1. Y3Co2Sn3 in Cmcm: DFT (r2SCAN) maximum spin moment within an atomic sphere 1.48 μB, stabilization energy of the best altermagnetic state over the best competing magnetic state -65 meV per magnetic atom
2. Fe3Zn2MgO8 in R-3m: r2SCAN+U maximum spin moment within an atomic sphere 3.88 μB